Calculated properties

* triclinic CsSnBSe3 in P-1, no. 2: r2SCAN+rVV10 calculated density 4.40 g/cm3, atomisation energy per atom 3.74 eV per atom
* tetragonal intermetallic NiCuIn in I4mm, no. 107: GGA-PBEsol calculated density 9.481 g/cm3, mean nearest-neighbour distance 2.569 angstrom, lattice constant a 3.128 angstrom, unit cell dimension c 8.485 angstrom, mean distance between the indium site and the 14 closest atoms 2.816 angstrom
* tetragonal lanthanum chloride LaCl2 in I4/mmm, no. 139: GGA-PBE calculated density 3.90 g/cm3, energy relative to the most stable decomposition products 50 meV per atom, atomisation energy per atom 4.50 eV per atom, DOS(EF) 0.33 per eV per atom
* tetragonal barium yttrium niobium oxide Ba2YNbO6 in I4/m, no. 87: r²SCAN calculated density 6.08 g/cm3, energy relative to the most stable decomposition products -70 meV per atom, atomisation energy per atom 6.55 eV per atom [expt.: Ba2YNbO6 (Fm-3m): density 6.11 g/cm³]
* Mn2Rh2B in P4/mmm: r²SCAN calculated density 8.18 g/cm3, energy relative to the most stable decomposition products 412 meV per atom, atomisation energy per atom 4.76 eV per atom, DOS(EF) 0.53 per eV per atom
* tetragonal lanthanum gold antimonide LaAuSb2 in P4/nmm, no. 129: r2SCAN+rVV10 calculated density 9.23 g/cm3, energy relative to the most stable decomposition products 30 meV per atom, atomisation energy per atom 4.28 eV per atom, DOS(EF) 0.24 per eV per atom
* tetragonal niobium selenide Nb5Se4 in I4/m, no. 87: r2SCAN+rVV10 calculated density 7.69 g/cm3, energy relative to the most stable decomposition products 1 meV per atom, atomisation energy per atom 5.78 eV per atom, DOS(EF) 0.52 per eV per atom
* tetragonal ordered PdSe0.75S0.25 in P4_2/nmc, no. 137: r²SCAN calculated density 6.84 g/cm3, energy relative to the most stable decomposition products 35 meV per atom, atomisation energy per atom 3.74 eV per atom
* orthorhombic intermetallic CaEuPt2 in Cmcm, no. 63: r²SCAN calculated density 10.22 g/cm3, energy relative to the most stable decomposition products 50 meV per atom, atomisation energy per atom 4.86 eV per atom, DOS(EF) 0.76 per eV per atom
* NiCuH in P4/mmm: r2SCAN+rVV10 calculated density 8.60 g/cm3, energy relative to the most stable decomposition products 6 meV per atom, atomisation energy per atom 3.80 eV per atom, DOS(EF) 0.22 per eV per atom
* orthorhombic intermetallic LuCu3 in Cmcm, no. 63, spin-restricted: GGA-PBE calculated density 9.60 g/cm3, atomisation energy per atom 3.90 eV per atom, DOS(EF) 0.48 per eV per atom
* Cu2ZnB2S5 in C2: r²SCAN calculated density 4.12 g/cm3, energy relative to the most stable decomposition products 38 meV per atom, atomisation energy per atom 4.16 eV per atom
* monoclinic Na7P5O16 in C2/c, no. 15: r2SCAN+rVV10 calculated density 2.42 g/cm3, atomisation energy per atom 4.93 eV per atom
* tetragonal PdAsH in P4_2/mmc, no. 131: r²SCAN calculated density 7.17 g/cm3, energy relative to the most stable decomposition products 153 meV per atom, atomisation energy per atom 3.19 eV per atom, DOS(EF) 0.26 per eV per atom
* cubic cesium potassium phosphide Cs2KP in F-43m, no. 216: r2SCAN+rVV10 calculated density 3.82 g/cm3, energy relative to the most stable decomposition products 35 meV per atom, atomisation energy per atom 1.84 eV per atom
* monoclinic TiGe2OF6 in C2, no. 5: rev-vdW-DF2 calculated density 3.36 g/cm3, energy relative to the most stable decomposition products 82 meV per atom
* trigonal intermetallic V2Mn3Fe4Al3 in P-3m1, no. 164: r²SCAN calculated density 6.76 g/cm3, energy relative to the most stable decomposition products 101 meV per atom, atomisation energy per atom 4.22 eV per atom, DOS(EF) 0.38 per eV per atom
* monoclinic mercury uranium oxide Hg2UO4 in P2/m, no. 10: r2SCAN+D4 calculated density 9.26 g/cm3, energy relative to the most stable decomposition products -12 meV per atom
* trigonal titanium copper germanide TiCuGe2 in P-3m1, no. 164: r²SCAN calculated density 6.49 g/cm3, energy relative to the most stable decomposition products 237 meV per atom, atomisation energy per atom 4.20 eV per atom, DOS(EF) 0.62 per eV per atom
* tetragonal intermetallic Lu2MgNiCd in P4mm, no. 99: r²SCAN calculated density 8.56 g/cm3, energy relative to the most stable decomposition products 20 meV per atom, atomisation energy per atom 3.52 eV per atom, DOS(EF) 0.45 per eV per atom
* WSi2N4 in P63/mmc: GGA-PBE calculated density 6.11 g/cm3, energy relative to the most stable decomposition products -50 meV per atom, atomisation energy per atom 6.42 eV per atom
* cubic intermetallic CoRuBe2 in Fm-3m, no. 225: r²SCAN calculated density 7.50 g/cm3, atomisation energy per atom 4.83 eV per atom, DOS(EF) 0.69 per eV per atom
* hexagonal barium gallium silicide Ba2Ga3Si in P-6m2, no. 187: r²SCAN calculated density 5.09 g/cm3, atomisation energy per atom 3.43 eV per atom, DOS(EF) 0.52 per eV per atom
* tetragonal scandium hydride ScH in P4_2/mmc, no. 131: r²SCAN calculated density 2.88 g/cm3, energy relative to the most stable decomposition products 35 meV per atom, atomisation energy per atom 3.71 eV per atom, DOS(EF) 0.42 per eV per atom
* orthorhombic LaBiO2Te in Cmcm, no. 63: r2SCAN+D4 calculated density 7.98 g/cm3, energy relative to the most stable decomposition products 30 meV per atom
* KGd(SeO4)2 in P-3m1: r²SCAN calculated density 3.77 g/cm3, energy relative to the most stable decomposition products -2 meV per atom, atomisation energy per atom 4.37 eV per atom
* tetragonal KF·2H2O in P4mm, no. 99: r2SCAN+rVV10 calculated density 2.01 g/cm3, atomisation energy per atom 3.63 eV per atom [expt.: KF(H2O)2 (orthorhombic, Pmc21): density 1.671 g/cm³]
* trigonal Rb2TlGe3F9 in P3c1, no. 158: r²SCAN calculated density 4.19 g/cm3, energy relative to the most stable decomposition products 89 meV per atom, atomisation energy per atom 3.99 eV per atom
* rocksalt LiBr in Fm-3m, no. 225, spin-restricted: r²SCAN calculated density 3.50 g/cm3, atomisation energy per atom 3.19 eV per atom [expt.: LiBr (Fm-3m): cohesive energy 148.7 kcal/mol; LiBr (rock-salt, Fm-3m): density 3.46 g/cm³]
* orthorhombic europium beryllium silicide Eu2BeSi3 in Imm2, no. 44: r²SCAN calculated density 5.57 g/cm3, energy relative to the most stable decomposition products 48 meV per atom, atomisation energy per atom 4.23 eV per atom, DOS(EF) 0.63 per eV per atom
* cubic intermetallic CsBaPt4 in F-43m, no. 216: r²SCAN calculated density 13.52 g/cm3, energy relative to the most stable decomposition products 93 meV per atom, atomisation energy per atom 4.71 eV per atom, DOS(EF) 0.31 per eV per atom
* monoclinic intermetallic Ca2Rh2Bi in C2/c, no. 15: r²SCAN calculated density 7.24 g/cm3, atomisation energy per atom 4.07 eV per atom, DOS(EF) 0.31 per eV per atom